Computed values

Compound & Symmetry & System & Theory & Remark & Cleavage energy [J m⁻²] \\
\hline
ordered PtS0.75Se1.25 & Pm & atomically thin sheet, 2 layers & r2SCAN+D3(BJ) & - & 0.46 \\
arsenic selenide & P-3m1 & atomically thin sheet, 1 layer & rVV10 & - & 0.40 \\
ZrSSe & Pmn2_1 & atomically thin sheet, 5 layers & HSE06+D3 & doubtful: the cell may not be fully relaxed & 0.26 \\
ScAlCl6 & R3 & sheet, 2 layers & LDA & - & 0.16 \\
gamma-H4NBr & P4/nmm & atomically thin sheet, 2 layers & rev-vdW-DF2 & - & 0.41 \\
MgBi2F12 & P-1 & atomically thin sheet, 1 layer & PET-MAD-S 1.6+D3(BJ) (machine-learned potential) & - & 0.32 \\
sudovikovite (platinum diselenide) & - & atomically thin sheet, 1 layer & LDA & - & 0.39 \\
Ag2TcI6 & R-3 & atomically thin sheet, 2 layers & rVV10 & - & 0.38 \\
ZrReS4 & C2/m & atomically thin sheet, 2 layers & rVV10 & - & 0.45 \\
TiS2I2 & C2/m & atomically thin sheet, 3 layers & PET-OMat-S+D3(BJ) (machine-learned potential) & - & 0.27 \\
zirconium disulfide & R-3m & atomically thin sheet, 1 layer & HSE06+D3 & - & 0.23 \\
α-triniobium octabromide & - & atomically thin sheet, 2 layers & r2SCAN+D3(BJ)-ATM & - & 0.24 \\
Sb2S2Te & R3m & atomically thin sheet, 3 layers & PBEsol+D3(BJ)-ATM & - & 0.74 \\
AsSe2 & C2/m & atomically thin sheet, 2 layers & HSE06+D3 & - & 0.25 \\
AlB7N4P4 & Cm & atomically thin sheet, 2 layers & rVV10 & doubtful & 0.52 \\
cadmium chloride & R-3m & atomically thin sheet, 1 layer & PET-MAD-S 1.6+D3(BJ) (machine-learned potential) & - & 0.22 \\
LiC12 & P6/mmm & atomically thin sheet, 2 layers & r2SCAN+D3(BJ) & - & 0.39 \\
ordered Sn0.5Ge0.5Se2 & C2/c & atomically thin sheet, 1 layer & MACE-MPA-0+D3(BJ) (machine-learned potential) & - & 0.40 \\
Hf2SnSe6 & P-31m & sheet, 4 layers & HSE06+D3 & - & 0.24 \\
ordered WSe0.5Te1.5 & Cm & atomically thin sheet, 3 layers & r2SCAN+rVV10 & - & 0.39 \\
ErSeI & Pmmn & sheet, 1 layer & r2SCAN+D3(BJ) & not the ground state; doubtful: the cells may be in different spin or electronic states, so their differences needn't come from the stated change & -0.25 \\
Sb2SSe2 & R3m & sheet, 1 layer & PET-OMat-S+D3(BJ) (machine-learned potential) & - & 0.35 \\
NbW2S3Te3 & Cm & atomically thin sheet, 2 layers & rVV10 & - & 0.45 \\
ScSbSe3 & P2_1/m & atomically thin sheet, 1 layer & r2SCAN+D3(BJ) & - & 0.30 \\
YbOBr & P4/nmm & sheet, 2 layers & r2SCAN+D4 & - & 0.22 \\
V2CS2 & P-3m1 & atomically thin sheet, 2 layers & r2SCAN+D3(BJ) & - & 0.54 \\
Ac2SiBr2 & P-3m1 & atomically thin sheet, 2 layers & r2SCAN+D3(BJ) & - & 0.20 \\
ordered Zr0.5Ti0.5I2 & Cm & atomically thin sheet, 2 layers & HSE06+D3 & - & 0.20 \\
AsP & C2/m & atomically thin sheet, 3 layers & rVV10 & - & 0.45 \\
Bi3SbS2Te4 & Pm & atomically thin sheet, 2 layers & r2SCAN+D3(BJ) & - & 0.34 \\
Ga2Se5 & C2/m & sheet, 2 layers & PET-MAD-S 1.6+D3(BJ) (machine-learned potential) & - & 0.32 \\
ZrTi2SnSe8 & C2/m & sheet, 2 layers & rVV10 & - & 0.42 \\